Computed values

- Ga$_2$Rh$_4$Y$_3$ (space group C2/m, No. 12): r2SCAN C44 42.7 GPa, C55 32.8 GPa, C66 33.0 GPa, C15 -0.8 GPa, C25 4.9 GPa, C35 11.6 GPa
- a-Se-Ge-Si (23 at.% Ge and 6 at.% Si, balance Se): r2SCAN+rVV10 (remark: a learned potential made the glass; this method failed its lab check; its conductivities tend to be low) κ$_{AF}$ at 300 K 0.137 W/m·K, α(300 K) 0.110 mm²/s
- Ag$_2$SrSiSe$_4$ (space group I222, No. 23), electron carriers: r2SCAN with spin–orbit coupling (remark: The undoped crystal's own electrons and holes change the coefficient by 10 μV/K or more up to 10¹⁸ per cm³ at 900 K, and the second set's often at heavier doping and lower temperature too. Those values hang on the gap, and on giving electrons and holes the same relaxation time. r2SCAN usually makes a gap too narrow. HSE06 gives these bands a gap of 0.97 eV) (S²σ/τ)_max at T = 300 K 2.2 ×10¹⁰ W/(m K² s), (S²σ/τ)_max at T = 600 K 11 ×10¹⁰ W/(m K² s), (S²σ/τ)_max at T = 900 K 23 ×10¹⁰ W/(m K² s)
- In0.0625Al0.125Ga0.8125N/In0.125Al0.5625Ga0.3125N on GaN(0001): HSE06 with spin–orbit coupling (remark: this method failed a lab check: barrier for holes) valence band lineup (first layer measured from the second layer) 0.315 eV
- Zr2TaNbTe8 (space group P-3m1), neutral Nb-on-Zr antisite, 36-atom cell: r2SCAN+D3(BJ) mean outward relaxation of the nearest neighbours around the defect -0.048 Å, maximum host-atom displacement 0.051 Å
- NbAlPb$_2$O$_6$ (space group Fm$\bar{3}$m, No. 225): r2SCAN volume per atom 12.1 Å³/atom
- Sc$_2$Te$_3$ (scandium(III) telluride) (space group R$\bar{3}$c, No. 167), (0001) facet, 6.6 Å thick film: LDA (remark: doubtful: it includes the strain energy of another functional's geometry) specific surface energy 0.81 J/m^2
- Ga$_4$PdNiY$_2$ (space group Amm2, No. 38): r2SCAN absorption cross section per particle volume (C$_{abs}$/V) for a small sphere immersed in water, 400 to 700 nm 16 μm²/μm³, absorption cross section per particle volume (C$_{abs}$/V) for a small sphere immersed in water, 700 to 1350 nm 5.4 μm²/μm³
- PtCo$_2$Nb (space group I4/mmm, No. 139), double counting: fixed, kelvin: 600: r2SCAN+DMFT at 600 K with a fixed double counting minimum of the magnetic-ion character at the VBM and at the CBM (DMFT, 0 if gapless or if the gap is set by a wide band) 0.00 %
- RhO$_2$ (rhodium dioxide) (space group Pbcn, No. 60): r2SCAN+rVV10 bulk modulus K 248 GPa
- MnP-type ZrTe (space group Pnma): r2SCAN root-mean-square displacement of zirconium atoms along a at 298 K 0.072 Å, b-axis RMS displacement of Zr at 298 K 0.083 Å, rms displacement of Zr along c at 298 K 0.072 Å, root-mean-square displacement of tellurium atoms along a at 298 K 0.076 Å, b-axis RMS displacement of Te at 298 K 0.074 Å, rms displacement of Te along c at 298 K 0.077 Å
- Au(111) on Sr-ended SrZrO3(010) (orthorhombic perovskite structure): r2SCAN+rVV10 metal–substrate distance 2.70 Å
- 24R-silicon carbide (space group R3m, No. 160), 300 K: r2SCAN phonon thermal conductivity in the a direction inside one 100 nm grain 99 W/m·K, intragranular κ$_{lat}$ along the b axis (grain size 100 nm) 99 W/m·K, lattice contribution to the thermal conductivity along c within one grain of size 100 nm 67 W/m·K
- Co$_2$WMnTi$_8$ (space group C2/m, No. 12): r2SCAN volume per atom 14.7 Å³/atom
- PuCsCl$_4$ (space group P2$_1$/c, No. 14): r2SCAN+rVV10 shifted to the HSE06 gap refractive index at 589 nm normal to the ab plane 1.68, refractive index at 589 nm for light polarized along b 1.71, n (E ∥ a, λ = 589 nm) 1.72
- GeTl$_2$S$_4$ (space group C2/m, No. 12): r2SCAN DOS near E$_F$ (about ±0.2 eV) 0.153 states/eV per atom
- Nb$_2$W$_5$Ta (space group I4/mmm, No. 139): r2SCAN+SOC formation energy per atom -0.06 eV/atom
- Ga$_2$Co$_{15}$Nd$_2$ (space group R$\bar{3}$m, No. 166): r2SCAN C11 248 GPa, C12 120 GPa, C13 93.9 GPa, C33 262 GPa, C44 35.8 GPa, C14 -9.5 GPa
- GaVO4 (space group C2/m), Cl on O's site, site 4i at 0.14 0 1.0: r2SCAN with HSE06 band edges (remark: further charges may be stable) free-to-bound emission linewidth at 300 K (hole capture in charge state 0) 0.52 eV
- Sr4V4O11 (space group Pm): HSE06 theoretical lowest direct bandgap 1.60 eV
- SrB$_2$S$_4$ (space group P2$_1$/c, No. 14), N at the S position, Wyckoff position 4e (0.47, 0.2, 0.06), at the chemical potential limit most favorable to the defect: r2SCAN with HSE06 band edges formation energy at the VBM for charge state +1 2.44 eV, formation energy at the VBM for charge state 0 2.58 eV, formation energy at the VBM for charge state -1 3.36 eV
- ThRaP$_2$ (space group R$\bar{3}$m, No. 166): r2SCAN+rVV10 electric field gradient V$_{zz}$ at P 0.69 ×10²¹ V/m², asymmetry parameter of the electric field gradient at P 0.00
- Ag2MnSnCl6 (space group R-3): HSE06 maximum absolute local magnetic moment on Mn (atomic-sphere integration) 4.50 Bohr magnetons
- LaPaPt2Ge2 (space group P-3m1): r2SCAN imaginary part of the dielectric constant due to interband transitions at 3 eV 16, imaginary part of the dielectric constant due to interband transitions at 5 eV 9.2
- CrNbP (space group P$\bar{6}$2m, No. 189): r2SCAN d ln μ/d ln V of the magnetic moment μ 2.98, modulus of hydrostatic compression 192 GPa
- amorphous aluminum hafnium silicon oxide (Al$_{0.46}$Hf$_{0.32}$Si$_{0.22}$O$_{1.77}$): r2SCAN+rVV10 (remark: a learned potential made the glass) k$_{min}$(300 K) in the Cahill-Pohl model 1.1 W/m·K, high-temperature limit of the Cahill-Pohl minimum thermal conductivity 1.2 W/m·K, longitudinal wave velocity 5.42 km/s, transverse sound velocity 2.97 km/s
- Ba$_3$AsN (space group C2/m, No. 12): r2SCAN+rVV10 modulus of hydrostatic compression 29.3 GPa
- NiAsP (space group P2$_1$3, No. 198): r2SCAN imaginary part of the dielectric constant due to interband transitions at 3 eV 32, imaginary part of the dielectric constant due to interband transitions at 5 eV 9.2
- ordered Ta$_{0.5}$Nb$_{0.5}$Ni$_2$Zn (space group P4/mmm, No. 123): r2SCAN theoretical density 10.31 g cm⁻³, decomposition energy (negative if stable) 52 meV atom⁻¹, cohesion energy 4.74 eV/atom, total DOS at the Fermi energy 0.89 per eV per atom
- Zr$_3$Mg (space group Pm$\bar{3}$n, No. 223): r2SCAN formation energy per atom 0.12 eV/atom
- Al$_4$W$_2$Sc (space group I4/mmm, No. 139): r2SCAN imaginary part of the dielectric constant due to interband transitions at 3 eV 12, imaginary part of the dielectric constant due to interband transitions at 5 eV 12
- Ag2Al13 (space group P-1): r2SCAN C11 141 GPa, C12 70.8 GPa, C13 68.8 GPa, C22 137 GPa, C23 69.5 GPa, C33 150 GPa